DFT results

Ba1 Hf2 O5 (C2/m) | r2SCAN meta-GGA | S$_{vib}$(50 K) 20.8 J/(mol K) | S$_{vib}$(100 K) 60.8 J/(mol K) | S$_{vib}$(200 K) 135.2 J/(mol K) | S$_{vib}$(298 K) 193.6 J/(mol K) | S$_{vib}$(600 K) 316.8 J/(mol K) | S$_{vib}$(1000 K) 414.4 J/(mol K)